| formula | symmetry | method | enthalpy of formation [eV/atom] | experiment |
|---|---|---|---|---|
| orthorhombic Ag₂SiTe₂Se | Cmc2₁, #36 | r²SCAN+rVV10 | -0.1 | - |
| Sr2PdPt | R3m | WC | -0.6 | - |
| orthorhombic Ba₂Ag₃In₅ | Ibam, #72 | DFT-r2SCAN | -0.4 | - |
| tetragonal RuSe₂ | P4₂/mnm, #136 | DFT (LDA) | -0.2 | RuSe2 (pyrite type, Pa-3): formation enthalpy -161.5 kJ/mol (298 K) |
| cubic Ti₂WAl | Fm3̄m, #225 | DFT-r2SCAN | -0.3 | - |
| monoclinic Li₂AcPuSe₄ | P2/m, #10 | r²SCAN+rVV10 | -1.8 | - |
| tetragonal Hf₅Fe₄Ag | P4/mmm, #123 | DFT-r2SCAN | -0.1 | - |
| Al3GaS4Se2 | Cm | DFT (LDA) | -1.0 | - |
| monoclinic Fr₄Cu₃F₁₀ | C2/m, #12 | DFT-r2SCAN | -2.4 | - |
| rhombohedral Cd₂Ga₂O₅ | R3m, #160 | DFT-PBEsol | -1.4 | - |
| rhombohedral K₂GaAsI₆ | R3, #146 | r²SCAN+rVV10 | -0.8 | - |
| monoclinic MnPS₃ | C2/m, #12 | DFT-HSE06 | -0.7 | - |